Simulation summary

Q: What does HSE06 give for CaLa2Te3 (P-3m1, No. 164) (sheared by +3.6% between the [0001] and [1-100] axes)?
A: The softest optical mode frequency at q = 0 (negative if unstable) is 68.27 cm⁻¹.

Q: What does r2SCAN give for AgO6TlV2 (C2/c, No. 15)?
A: The calculated dE_g^dir/d ln V is 2.42 eV and the bulk modulus −V(∂P/∂V) is 43.2 GPa.

Q: What does r2SCAN give for GeMnNi5 (P4/mmm, No. 123)?
A: The ⟨V_Bader⟩(Mn) is 10.2 Å^3, the ⟨V_Bader⟩(Ni) is 12.0 Å^3 and the ⟨V_Bader⟩(Ge) is 13.9 Å^3.

Task: estimate the r2SCAN+rVV10 result for Ce2Rb2S5 (Cmce, No. 64).
Answer: B/G 2.22, v_l 4.13 km s⁻¹, v_t 2.19 km s⁻¹, average speed of sound 2.45 km s⁻¹, Debye temperature θ_D 245 K and minimum phonon thermal conductivity 0.54 W/(m·K)